Calculated properties

* C3 Ga1 Ti6 (space group P21/m): DFT-r2SCAN second-order elastic constant C11 234 GPa, second-order elastic constant C12 87.4 GPa, second-order elastic constant C13 129 GPa, second-order elastic constant C22 344 GPa, second-order elastic constant C23 73.6 GPa, second-order elastic constant C33 237 GPa
* Mg3 Mo1 N4 (space group C2/m): DFT-r2SCAN ΔHf -0.97 eV per atom
* B7 Os6 Pt1 (space group P-6m2): DFT-r2SCAN density ρ 16.01 g/cm^3, energy above the lowest-energy combination of other phases 66 meV atom⁻¹, cohesive energy per atom 7.18 eV per atom, DOS at EF 0.24 per eV per atom
* Al2 Cu1 Rh1 (space group P4/mmm): DFT-r2SCAN rhodium electric field gradient (Vzz) -1.70 ×10²¹ V/m², Rh-site field-gradient asymmetry parameter 0.00, copper electric field gradient (Vzz) 0.43 ×10²¹ V/m², Cu-site field-gradient asymmetry parameter 0.00, Cu quadrupolar coupling constant CQ (absolute value) 2.29 MHz, highest-frequency Cu NQR line 1.15 MHz
* Al1 K1 Sb2 Sn1 (space group P3m1), temperature: 300, bands: hse06, carriers: electrons, doping: 19: AMSET without the carriers' screening of phonons (r²SCAN's bands fitted to HSE06's, with spin-orbit coupling) AMSET thermopower at n = 10¹⁹ cm⁻³ and T = 300 K -277 μV K⁻¹, maximum n-type power factor at 300 K (AMSET) 14.6 μW/(cm K²), AMSET-calculated best-axis power factor (PF) at 300 K, maximized over electron concentration 18.6 μW/(cm K²), AMSET peak σS² along the most favourable axis divided by σS² along the least favourable axis at equal n-type doping and 300 K 2.8, peak n-type ZT at 300 K with an assumed lattice thermal conductivity 0.35
* CaScLi2Ga2 (space group P-3m1): DFT-PBEsol lowest optical phonon frequency at Γ (imaginary shown as negative) 94.83 cm⁻¹
* K1 O6 Rh1 Te1 (space group P312): DFT-r2SCAN E_hull 48 meV atom⁻¹, cohesive energy per atom 3.96 eV per atom, density ρ 4.35 g/cm^3, formation energy with SOC -1.111 eV per atom
* Pd1 Pt4 V3 (space group Pmmm): DFT-r2SCAN DOS at EF with SOC 0.71 per eV per atom
* a-Ge34Te34As32: r²SCAN+rVV10 (remark: a learned potential made the glass; this method failed its lab check; its conductivities tend to be low) κAF at 100 K 0.142 W/mK, κAF at 150 K 0.150 W/mK, κAF at 200 K 0.153 W/mK, κAF at 250 K 0.155 W/mK, κAF at 400 K 0.157 W/mK, κAF at 500 K 0.157 W/mK
* Fe(NO3)3·5H2O (space group P-1): r²SCAN+U+rVV10 average spin moment ms per Fe site including the moments it induces 5 μ_B
* C1 P1 V3 (space group Cmcm): DFT-r2SCAN CIELAB lightness L* 80, a* coordinate in CIELAB color space 0.00, b* 7, chroma in the CIE L*a*b* colour space 7
* V3RuIr6 (space group P21/m): DFT-r2SCAN ruthenium electric field gradient (Vzz) -3.40 ×10²¹ V/m², Ru quadrupolar coupling constant CQ (absolute value) 37.8 MHz, highest-frequency Ru NQR line 11.0 MHz
* Se2 Tl1 Tm1 (space group R-3m), temperature: 300 K: r²SCAN+rVV10 50% quantile of the κL-weighted phonon frequency distribution 40 cm⁻¹, 90% quantile of the κL-weighted phonon frequency distribution 145 cm⁻¹
* rock salt VN (space group Fm-3m), (311) face, terminated by a half-occupied layer of V, with N beneath: DFT-r2SCAN site-projected magnetic moment of the outermost V atoms 0.48 μ_B
* Sr2ScO3Cl (space group P4/nmm): DFT-r2SCAN scandium electric field gradient (Vzz) 5.53 ×10²¹ V/m², Sc-site field-gradient asymmetry parameter 0.00, Sc quadrupolar coupling constant CQ (absolute value) 29.4 MHz, highest-frequency Sc NQR line 6.30 MHz, chlorine electric field gradient (Vzz) 0.64 ×10²¹ V/m², Cl-site field-gradient asymmetry parameter 0.00
* Ge1 O1 (space group Pca21), temperature: 300 K: r²SCAN+rVV10 median heat-carrier speed in the least thermally conductive direction 1.4 km/s, median phonon scattering time for heat-carrying modes in the direction of poorest heat conduction 57 ps
* RbIrSbO6 (space group P312), on the lattice of RbIrAsO6: OFR2 electronic DOS in a window of about ±0.2 eV centered on the Fermi energy 0.926 states/eV per atom
* Cu1 O7 Pr4 (space group C2/m): DFT-r2SCAN volume per atom 14.8 A^3/atom
* Cu1 Ir3 Ti4 (space group Fmmm): DFT-r2SCAN second-order elastic constant C44 92.0 GPa, second-order elastic constant C55 77.2 GPa, second-order elastic constant C66 101 GPa
* a-Al<sub>0.5</sub>Si<sub>0.24</sub>Zr<sub>0.14</sub>Hf<sub>0.12</sub>O<sub>x</sub>N<sub>y</sub> (N/(N+O) = 0.09): r²SCAN+rVV10 (remark: a learned potential made the glass; this method failed its lab check; its conductivities tend to be low) κAF(300 K) 0.937 W/mK, thermal diffusivity D at T = 300 K 0.417 mm²/s
* Ac1 Na2 Nd1 Te4 (space group P2/m): r²SCAN+rVV10 shifted to the HSE06 gap (remark: 4f levels left out) computed absorption onset relative to the band gap 0.71 eV, direct optical absorption onset E_onset at 10 μm⁻¹ 2.79 eV, α at 589 nm (direct transitions only) 0.071 per μm, ideal solar cell efficiency for a 0.5 μm thick absorber with direct absorption only 8.7 %
* P21/c MoO2(10-1) on P63/mmc BN(0001): r²SCAN+rVV10 shortest interfacial contact distance 2.84 Å, interface dipole 0.0686 eV
* Sc6RuSb2 (space group P-62m): DFT-r2SCAN optical reflectivity R at 450 nm 44 %, optical reflectivity R at 550 nm 36 %, optical reflectivity R at 633 nm 39 %, optical reflectivity R at 650 nm 41 %
* Ag3 Ni2 O6 Rh1 (space group C2/m): r²SCAN+U Ag 4d PDOS at EF (states/eV/Ag atom) 0.16, Ni 3d PDOS at EF (states/eV/Ni atom) 0.29, Rh 4d PDOS at EF (states/eV/Rh atom) 0.99, O 2p PDOS at EF (states/eV/O atom) 0.35
* In3 S6 Sb1 (space group P21/m): MACE-MPA-0 (machine-learned potential) K0 17 GPa
* Rh5 Si1 Ti2 (space group Pbam): DFT-PBEsol electronic DOS in a window of about ±0.4 eV centered on the Fermi energy 0.407 states/eV per atom
* Cl8 H2 K1 Ru1 (space group P-1): DFT-HSE06 computed minimum direct energy gap 1.95 eV
* Bi1 N1 Sc3 (space group Cmcm): DFT-r2SCAN density ρ 6.07 g/cm^3, energy above the lowest-energy combination of other phases 43 meV atom⁻¹, cohesive energy per atom 5.06 eV per atom, DOS at EF 0.67 per eV per atom
* Ba1 Ca5 Mg4 (space group P4/mmm): DFT-r2SCAN interband imaginary permittivity ε″ at 3 eV 4.9, interband imaginary permittivity ε″ at 5 eV 2.4
* CuNb2Te4 (space group Pm): DFT-r2SCAN unscreened Drude plasma energy 2.14 eV, lowest unscreened intraband plasma energy over electric-field directions 1.25 eV, lowest plasmon energy 18.04 eV, αs (opaque sample) 59 %, visible transmittance T_vis at a film thickness of 10 nm 38 %, hyperbolic bandwidth 0.00 eV
* Ga1 Mn4 V3 (space group P4/mmm): DFT-r2SCAN ΔHf -0.27 eV per atom
* Al1 Hf1 Li1 Pt1 (space group F-43m), (110) face: DFT-r2SCAN vacuum work function 3.38 eV